Calculated properties

When barium orthosilicate (Ba2SiO4) [No. 44] is calculated with HSE06, the unit cell volume is 275.0 Å³ and the number of atoms in the cell is 14.

We ran HSE06 on Bi2FeGaO6 [P1] and found that its cell volume (10 atoms) is 134.9 Å³ and its volume per atom is 13.49 Å³.

When La2Te2S [No. 166] is calculated with HSE06+D3, the conventional cell volume (hexagonal axes) is 535.2 Å³ and the number of formula units Z is 3.

We ran GFN1-xTB (tight binding) on SnSi5 [No. 164] and found that its cell volume is 280.0 Å³ and its number of formula units Z is 2.

When LaAlSc2O6 [No. 156] is calculated with SevenNet-l3i5 (machine-learned potential), the cell volume V (Z = 1) is 118.8 Å³.

We ran B3PW91 on chalcopyrite magnesium silicon arsenide [No. 122] and found that its unit cell volume (16 atoms) is 376.2 Å³ and its volume per atom is 23.51 Å³.

We ran LDA on Cd3PbS4 [No. 221] and found that its cell volume is 166.0 Å³, its number of formula units Z is 1 and its volume per atom is 20.75 Å³.

When Cd4TeSe2S [No. 111] is calculated with r2SCAN, the cell volume V is 235.9 Å³, the number of atoms in the cell is 8 and the volume per atom is 29.49 Å³.

When Cd2Sn3S3Se2 [No. 166] is calculated with r2SCAN, the cell volume V (hexagonal axes, 30 atoms) is 719.5 Å³ and the volume per atom is 23.98 Å³.

We ran GFN1-xTB (tight binding) on Ge5Si9 [No. 160] and found that its unit cell volume (hexagonal axes) is 955.8 Å³ and its number of formula units Z is 3.

When Ba2SrMg [Cmmm] is calculated with PET-MAD-S 1.6 (machine-learned potential), the volume of the conventional unit cell is 413.8 Å³ and the number of atoms in the cell is 8.

We ran SevenNet-0 (machine-learned potential) on CdHg2Zn2Te5 [No. 160] and found that its cell volume (hexagonal axes) is 1010 Å³ and its number of atoms in the cell is 30.

When PdZnPb2O6 [No. 146] is calculated with PBE, the cell volume V (hexagonal axes) is 399.7 Å³, the number of formula units Z is 3 and the volume per atom is 13.32 Å³.

We ran LDA on Li4HF3 [Pm-3m] and found that its volume of the conventional unit cell (Z = 1) is 61.66 Å³.

When Au8Zn2Al [No. 12] is calculated with r2SCAN, the unit cell volume is 369.3 Å³ and the number of atoms in the cell is 22.

When Ba2Zn2O2SeTe [No. 156] is calculated with SevenNet-0 (machine-learned potential), the volume of the unit cell is 202.0 Å³ and the number of atoms in the cell is 8.

We ran PBEsol on nickel oxide (NiO) [No. 166] and found that its conventional cell volume (hexagonal axes, Z = 3) is 52.46 Å³.

We ran PBEsol on Na5LiCl4Br2 [No. 5] and found that its volume of the unit cell is 538.4 Å³, its number of atoms in the cell is 24 and its volume per atom is 22.43 Å³.

When Sr2Zr2OSe5 [Amm2] is calculated with MACE-MPA-0 (machine-learned potential), the cell volume V (Z = 2) is 544.0 Å³ and the volume per atom is 27.20 Å³.

We ran PET-OMat-S+D3(BJ) (machine-learned potential) on YCuSe2 [No. 14] and found that its cell volume is 323.6 Å³ and its number of atoms in the cell is 16.

When Ag2PdO2 [No. 71] is calculated with r2SCANh, the unit cell volume (Z = 2) is 136.1 Å³.

When KCuH3 [No. 140] is calculated with PBEsol, the unit cell volume is 221.2 Å³ and the number of atoms in the cell is 20.

We ran SevenNet-0 (machine-learned potential) on CaCu2ZrS4 [No. 7] and found that its volume of the conventional unit cell is 305.8 Å³ and its number of atoms in the cell is 16.

When Ti2Pt2GaBi [I-42d] is calculated with r2SCAN, the volume of the conventional unit cell (24 atoms) is 466.6 Å³.

When NaLi3Se2 [P-4m2] is calculated with PBEsol, the unit cell volume is 118.2 Å³, the number of formula units Z is 1 and the volume per atom is 19.69 Å³.

When LaZr2Sn [No. 63] is calculated with MACE-MPA-0 (machine-learned potential), the cell volume (16 atoms) is 446.1 Å³ and the volume per atom is 27.88 Å³.

We ran r2SCAN+U+rVV10 on RbCoBr2F [No. 11] and found that its volume of the conventional unit cell is 246.0 Å³ and its number of atoms in the cell is 10.

When B2 MgAg [No. 221] is calculated with r2SCAN, the unit cell volume (2 atoms) is 35.92 Å³.

We ran r2SCAN on KPdF6 [R-3m] and found that its unit cell volume (hexagonal axes, Z = 3) is 347.5 Å³.

We ran r2SCAN on TaWN [P31m] and found that its cell volume V is 115.1 Å³ and its number of atoms in the cell is 9.

We ran PBE on MoOsB [No. 62] and found that its volume of the unit cell (Z = 4) is 145.0 Å³ and its volume per atom is 12.08 Å³.

When Mg4SnSe2Te3 [No. 160] is calculated with HISS, the unit cell volume (hexagonal axes) is 750.1 Å³ and the number of atoms in the cell is 30.